Simulation summary

ordered CaZr0.5Ti0.5O3 in P2_1/c, for T = 600 K; r2SCAN meta-GGA; lattice thermal conductivity along the a axis: 2.6 W/m·K; κph ∥ b: 2.6 W/m·K; lattice part of the thermal conductivity along c: 2.6 W/m·K
ScO2 in C2/m, ε_biax = +2.4% in the (001) plane; HSE12; theoretical smallest valence-to-conduction band gap at the same k-point: 6.029 eV; harmonic average of the effective mass of holes over crystal directions: 1.525 m_0; E(ε) − E(0): 11.49 meV per atom; average in-plane normal stress (+ tensile, − compressive): 7.047 GPa
Ag3VSe2S2 in Cmm2; r2SCAN+rVV10; band-gap shift per unit pressure: 25.9 meV/GPa; theoretical bandgap volume deformation potential αV: -0.66 eV; theoretical aV (lowest direct gap): -1.42 eV; bulk modulus: 25.3 GPa
MoO2Br2 in Cc; r2SCAN and r2SCAN+rVV10 (remark: signs depend on the cell's orientation); Pockels coefficient r21: -0.15 pm/V; Pockels coefficient r11: 0.10 pm/V; Pockels coefficient r51: 0.06 pm/V; Pockels coefficient r62: 0.05 pm/V
K5AuPoO2 in P4/mmm; r2SCAN+rVV10; theoretical smallest direct gap: 1.46 eV; theoretical energy gap including spin-orbit interaction: 1.08 eV
Ca8MgGa2 in Immm; r2SCAN meta-GGA; average net Bader charge per Ca atom: 1.09 e; average net Bader charge per Mg atom: -2.65 e; average net Bader charge per Ga atom: -3.05 e
Na3CaYSe4 in P-43m; PBE0@PBE; theoretical smallest valence-to-conduction band gap at the same k-point: 4.421 eV
GeTe2 in C2/c, (001) face, t_film = 17.2 Å; DFT (PBEsol); conduction band minimum below the vacuum level: 5.02 eV
Pt2Ge in P4/nmm; r2SCAN meta-GGA; absorptive part of the interband relative permittivity at 3 eV: 13; absorptive part of the interband relative permittivity at 5 eV: 9.4
Sb10Se3 in R-3m; r2SCAN+D4; mass density: 6.26 g cm⁻³; N(EF): 0.08 per eV per atom
Sr2TiO(PO4)2 in Cc, for T = 600 K; r2SCAN meta-GGA; median free path of the heat carriers: 1.7 nm; median vg (heat carriers): 3.1 km s⁻¹; median lifetime of heat-carrying phonons: 0.82 ps
SrLi2Pd in Cmcm, using the SrMg2Pd cell parameters; MS-B86bl; theoretical band gap Eg: 0.00 eV